Computed values

[DFT-r2SCAN] NiTi₄Hf in P4/mmm, no. 123: interband ε2 (3 eV) = 15, interband ε2 (5 eV) = 8.4
[r²SCAN+U] OsCuBaO₅ in C2/c, no. 15: mean Bader basin volume (Ba) = 22.6 Å³, mean Bader basin volume (Cu) = 12.8 Å³, mean Bader basin volume (Os) = 9.6 Å³, mean Bader basin volume (O) = 12.9 Å³
[r²SCAN+U] GaMnRbF₆ in P312, no. 149: field gradient Vzz (F) = 7.60 ×10²¹ V/m², field gradient's asymmetry (F) = 0.58
[DFT-HSE06] Ga₄Si₂TeSe in I4̄, no. 82: volume = 24.6 Å³ per atom
[DFT-r2SCAN] Au₂Ca₂Sr₃ in C2/m, no. 12: mean Bader charge (Sr) = 1.09 e, mean Bader charge (Ca) = 0.96 e, mean Bader charge (Au) = -2.59 e
[RPA+ on HSE06's orbitals] ZnSe, Sb migration by the interstitial mechanism, zinc-blende, charge +3 (remark: this method missed its lab check): migration barrier (in all three dimensions) = 0.35 eV
[DFT-r2SCAN] PbSnSr₂Si in Pm, no. 6: energy of formation = -0.48 eV per atom
[GW (G0W0@r²SCAN)] Sc2Zr2O7 in C2/m: theoretical band gap = 6.57 eV
[r²SCAN+rVV10] Ca6Sb2AsP in P21/c, 121Sb Mössbauer spectrum: isomer shift against InSb (Sb) = 1.31 mm/s, quadrupole coupling (Sb) = 2.13 mm/s, field gradient Vzz (Sb) = -4.86 ×10²¹ V/m², field gradient's asymmetry (Sb) = 0.41
[DFT-r2SCAN] spinel MnLu₂S₄, temp. 300 K: frequency below which heat is carried in 100 nm grains (50%) = 48 cm-1, frequency below which heat is carried in 100 nm grains (90%) = 101 cm-1
[DFT-r2SCAN] Sc₈As₃Te₄S in R3̄m, no. 166: states at the Fermi level per eV per atom of its element (Sc 3d) = 0.75, states at the Fermi level per eV per atom of its element (As 4s) = 0.004, states at the Fermi level per eV per atom of its element (As 4p) = 0.049, states at the Fermi level per eV per atom of its element (Te 5s) = 0.005, states at the Fermi level per eV per atom of its element (Te 5p) = 0.072, states at the Fermi level per eV per atom of its element (S 3p) = 0.032
[DFT-r2SCAN] NbYB₄ in Immm, no. 71: field gradient Vzz (Y) = -3.26 ×10²¹ V/m², field gradient's asymmetry (Y) = 0.73, field gradient Vzz (Nb) = 4.85 ×10²¹ V/m², field gradient's asymmetry (Nb) = 0.02, quadrupole coupling size (Nb) = 37.5 MHz, highest NQR line (Nb) = 6.25 MHz
[DFT-r2SCAN] NpCaLi₂Se₄ in P2/m, no. 10: electron density of states mass = 9.1 m_e, effective density of conduction states at 300 K = 6.9e+20 per cm³, distance to the next conduction band of its spin = 0.00 eV, hole mass = 1.8 m_e, hole density of states mass = 3.3 m_e, effective density of valence states at 300 K = 1.5e+20 per cm³
[r²SCAN+U] IrCoSr₂O₆ in P1̄, no. 2 (remark: has imaginary modes): most imaginary phonon frequency = -17 cm-1, highest phonon frequency = 739 cm-1
[DFT-r2SCAN] Al₂CuCo in Fm3̄m, no. 225: density = 6.04 g/cm³, energy above competing phases = 65 meV/atom, cohesive energy = 4.29 eV/atom, states at Fermi level = 0.38 per eV per atom
[OFR2] chalcopyrite GaCuSe₂: longitudinal speed of sound = 4.49 km/s, transverse speed of sound = 2.35 km/s, Debye temperature = 279 K [lab value: Debye temperature = 275 K (chalcopyrite)]
[r²SCAN shifted to the HSE06 gap] CsRhS₂O₈ in P3̄, no. 147: refractive index at long wavelengths = 1.76, electronic permittivity = 3.08, refractive index at 589 nm = 1.79, birefringence at long wavelengths = 0.006, birefringence at 589 nm = 0.010, Abbe number = 29
[r²SCAN+rVV10 with HSE06 band edges] rocksalt BaS in Fm3̄m, no. 225, chlorine at the sulfur position: transition level above valence band (+1/0) = 3.08 eV, transition level below conduction band (+1/0) = 0.04 eV
[DFT-HSE06] CoRbAsCl₆ in C2, no. 5: theoretical least direct gap = 3.73 eV
[DFT-HSE06] AuYO in P4/nmm, no. 129: theoretical band gap with spin-orbit coupling = 0.00 eV
[DFT-r2SCAN] Zr2Fe3Si in P63/mmc: unscreened plasma energy of free electrons = 2.83 eV, least unscreened plasma energy over polarisations = 2.41 eV, lowest plasmon = 18.26 eV, plasmonic quality −ε1/ε2 at 633 nm = 0.01, sunlight absorbed by an opaque piece = 41 %, daylight through a 10 nm film = 18 %
[DFT-r2SCAN] Ni₂FeS₄ in C2/m, no. 12, with the lattice vectors of FeNi₂Se₄: mean distance to the nearest neighbour = 2.377 Å, mean distance from the S site to its first shell of neighbours = 2.469 Å
[DFT (LDA)] GaB₂NSb₂ in P3m1, no. 156: volume = 15.7 Å³ per atom
[r²SCAN + SOC] BaMgAs2 in Fmm2 (remark: The undoped crystal's own electrons and holes change the coefficient by 10 μV/K or more up to 10²⁰ per cm³ at 300 K, up to 10²¹ at 600 K and up to 10²¹ at 900 K, and the second set's often at heavier doping and lower temperature too. Those values, of which some even have their sign reversed, hang on the gap, and on giving electrons and holes the same relaxation time. r2SCAN usually makes a gap too narrow. HSE06 gives these bands a gap of 0.12 eV): undoped conductivity over relaxation time (c, 300 K) = 27 ×10¹⁸ per Ω m s, undoped conductivity over relaxation time (c, 600 K) = 56 ×10¹⁸ per Ω m s, undoped conductivity over relaxation time (c, 900 K) = 81 ×10¹⁸ per Ω m s